Calculations on CmIBr$_2$ (space group #12) with r²SCAN+rVV10 yield a main component V$_{zz}$ of the EFG tensor at I of -13.4 ×10²¹ V/m², a η$_Q$(I) of 0.11, a magnitude of e²qQ/h at the I site of 223 MHz, a highest pure quadrupole resonance frequency of iodine of 66.8 MHz, a main component V$_{zz}$ of the EFG tensor at Br of -8.56 ×10²¹ V/m² and a η$_Q$(Br) of 0.27.

With r2SCAN, we obtain for FeRu2Rh9 (space group P4/mmm) a main component V$_{zz}$ of the EFG tensor at Fe of -0.52 ×10²¹ V/m², a η$_Q$(Fe) of 0.07, a main component V$_{zz}$ of the EFG tensor at Ru of -0.82 ×10²¹ V/m², a η$_Q$(Ru) of 0.22, a magnitude of e²qQ/h at the Ru site of 9.08 MHz and a highest pure quadrupole resonance frequency of ruthenium of 2.70 MHz.

Calculations on Sr$_2$TcO$_3$N (space group #63) with r2SCAN yield a main component V$_{zz}$ of the EFG tensor at Sr of -4.34 ×10²¹ V/m², a η$_Q$(Sr) of 0.13, a magnitude of e²qQ/h at the Sr site of 32.0 MHz, a highest pure quadrupole resonance frequency of strontium of 5.32 MHz, a main component V$_{zz}$ of the EFG tensor at Tc of -9.26 ×10²¹ V/m² and a η$_Q$(Tc) of 0.43.

With r2SCAN, we obtain for Mg4Al3 (space group P63/m) a main component V$_{zz}$ of the EFG tensor at Al of -0.64 ×10²¹ V/m², a η$_Q$(Al) of 0.17, a magnitude of e²qQ/h at the Al site of 2.27 MHz and a highest pure quadrupole resonance frequency of aluminum of 0.678 MHz.

Calculations on TlLa$_2$CuSe$_4$ (space group #63) with r²SCAN+rVV10 yield a main component V$_{zz}$ of the EFG tensor at Tl of 5.88 ×10²¹ V/m², a η$_Q$(Tl) of 0.25, a main component V$_{zz}$ of the EFG tensor at La of 0.93 ×10²¹ V/m², a η$_Q$(La) of 0.26, a magnitude of e²qQ/h at the La site of 4.62 MHz and a highest pure quadrupole resonance frequency of lanthanum of 0.982 MHz.

Calculations on La4IrIn (space group C2/c) with r2SCAN yield a main component V$_{zz}$ of the EFG tensor at In of 7.23 ×10²¹ V/m², a η$_Q$(In) of 0.98, a magnitude of e²qQ/h at the In site of 135 MHz and a highest pure quadrupole resonance frequency of indium of 20.6 MHz.

Calculations on CsPb$_2$CrBr$_8$ (space group #2) with r²SCAN+U+rVV10 yield a main component V$_{zz}$ of the EFG tensor at Cs of -3.50 ×10²¹ V/m², a η$_Q$(Cs) of 0.86, a magnitude of e²qQ/h at the Cs site of 0.291 MHz, a highest pure quadrupole resonance frequency of cesium of 0.057 MHz, a main component V$_{zz}$ of the EFG tensor at Pb of -10.7 ×10²¹ V/m² and a η$_Q$(Pb) of 1.

With r²SCAN+rVV10, we obtain for Na$_2$YCl$_5$ (space group #63) a main component V$_{zz}$ of the EFG tensor at Na of -0.25 ×10²¹ V/m², a η$_Q$(Na) of 0.55, a magnitude of e²qQ/h at the Na site of 0.626 MHz, a highest pure quadrupole resonance frequency of sodium of 0.329 MHz, a main component V$_{zz}$ of the EFG tensor at Y of 7.62 ×10²¹ V/m² and a η$_Q$(Y) of 0.43.